Computed values

* HfPdIn5 (P4/mmm): r2SCAN imaginary part of the interband dielectric function at 3 eV 16, imaginary part of the interband dielectric function at 5 eV 6.0
* CaLa3Au2Si2 (P1): r2SCAN average DOS within approximately ±0.4 eV of the Fermi level 0.687 states/eV per atom
* La2Co4GaAl (P-3m1): r2SCAN unscreened free-carrier plasma energy ħω_p 3.84 eV, lowest principal unscreened plasma frequency 3.26 eV, ħω of the lowest plasmon 12.62 eV, negative of the ratio of the real to the imaginary part of the permittivity at 633 nm 0.39, absorptance averaged over the solar spectrum in the opaque limit 42 %, VLT (10 nm film) 32 %
* Ag2AlS3 (Imm2): r2SCAN bulk modulus K 64 GPa
* stannite CuZn2InS4 (I-42m), indium-site vacancy (V_In), optimal growth conditions for forming the defect: r2SCAN with HSE06 band edges energy of formation for net charge +3 with the electron chemical potential at the VBM 2.69 eV, energy of formation for net charge +2 with the electron chemical potential at the VBM 2.30 eV, energy of formation for net charge 0 with the electron chemical potential at the VBM 2.61 eV, energy of formation for net charge -1 with the electron chemical potential at the VBM 2.93 eV, energy of formation for net charge -2 with the electron chemical potential at the VBM 4.19 eV, energy of formation for net charge -3 with the electron chemical potential at the VBM 5.93 eV
* Ba2CePaO6 (Fm-3m): r2SCAN average partial charge on barium by Bader partitioning 1.60 e, average partial charge on cerium by Bader partitioning 2.08 e, average partial charge on protactinium by Bader partitioning 2.88 e, average partial charge on oxygen by Bader partitioning -1.36 e
* TeOF2 (P2_1): r2SCAN (remark: signs depend on the cell's orientation) linear electro-optic coefficient r63 -0.86 pm/V, linear electro-optic coefficient r61 0.67 pm/V
* Y2ScAg3O6 (C2/m): MACE-MPA-0+D3(BJ) (machine-learned potential) average volume per atom 16 Å³ per atom
* CaLaAl3O7 (P2_1), (001) facet, O termination above LaAlO, from the bulk band edges: HSE06 surface electron affinity χ 1.9 eV
* Ta2W5Mo (Pbam): r2SCAN imaginary part of the interband dielectric function at 0.5 eV 39, imaginary part of the interband dielectric function at 0.75 eV 29, imaginary part of the interband dielectric function at 1 eV 30, imaginary part of the interband dielectric function at 1.25 eV 32, imaginary part of the interband dielectric function at 1.5 eV 31, imaginary part of the interband dielectric function at 2 eV 22
* Cu2CdTiS4 (I-42m), uniaxial ε_[100] = -1.5%, ε⊥ = 0: r2SCAN total energy per atom referenced to zero strain 1.408 meV per atom, σ_uniaxial (tensile > 0) -1.508 GPa
* Cu2TiBr6 (R-3): HSE06 (remark: doubtful) conduction-band effective mass 2.09 m_0
* CsNdP4O12 (cesium neodymium tetraphosphate) (P2_1), (10-1) facet, half a plane of O termination above 2 O, half a plane of O and NdP, from the bulk band edges: HSE06 (remark: 4f levels left out) surface ionization potential 9.1 eV
* CaF2 (calcium fluoride) (P-62m): r2SCAN total magnetic moment per atom 0.0 μB per atom
* BaMoBiO6 (P312): PBEsol enthalpy of formation -1.9 eV/atom
* KScTe2 (R-3m): QSGW with the vertex fundamental gap from vertex-corrected quasiparticle self-consistent GW 1.92 eV, minimum direct band gap from QSGW with vertex corrections 2.53 eV
* C3H13Cl2N3OPt (P-1): r2SCAN+rVV10 shifted to the HSE06 gap zero-frequency electronic refractive index 1.74, optical dielectric constant 3.02, real part of the complex refractive index at 589 nm 1.77, long-wavelength Δn 0.112, 589 nm birefringence 0.115, Abbe number 36
* Ni3TiSe2S2 (Cmm2): r2SCAN Ni–S nearest-neighbor distance 2.26 angstrom, Ti–S nearest-neighbor distance 2.28 angstrom, Ti–Se nearest-neighbor distance 2.40 angstrom
* Ga2BiAs (R3m): r2SCAN+rVV10 absorption cross section per unit volume of a small sphere in water from 400 to 700 nm 8.6 μm²/μm³, absorption cross section per unit volume of a small sphere in water from 700 to 1350 nm 2.5 μm²/μm³
* C20H18O (P-1): HSE06 calculated band gap 3.3 eV
* Cs3KTl2Br6 (C2/m): r2SCAN+rVV10 energy above the convex hull 41 meV per atom, cohesive energy Ec 3.04 eV/atom, ρ 4.49 g/cm3, formation enthalpy with spin-orbit coupling -1.607 eV/atom
* C10H10Cl2N2O8 (P2_1/c): r2SCAN+rVV10 n-type DOS effective mass 4.2 m_0, effective density of states in the conduction band at 300 K 2.2e+20 cm⁻³, energy separation between the two lowest conduction bands 0.00 eV, hole effective mass mp* 8.5 m_0, mdh* 13 m_0, NV (300 K) 1.2e+21 cm⁻³
* monoclinic zirconia, aluminum incorporated on the zirconium sublattice (Al_Zr): HSE06 (remark: further charges may be stable) (+/2+) charge transition level above the VBM 0.69 eV, (+/2+) charge transition level below the CBM 4.52 eV, (-/+) charge transition level above the VBM 0.92 eV, (-/+) charge transition level below the CBM 4.28 eV
* MnGeSi2N5 (Cm): r2SCAN enthalpy of formation -0.7 eV/atom